Computed values

| formula | symmetry | method | electron density-of-states effective mass (HSE06) [m0] |
|---|---|---|---|
| La1 N1 O2 Ti1 | I212121, orthorhombic | HSE06 with spin-orbit coupling where it matters, at 300 K | 1.10 |
| Ti2SnO6 | P-31m | HSE06 with spin-orbit coupling where it matters, at 300 K | 1.29 |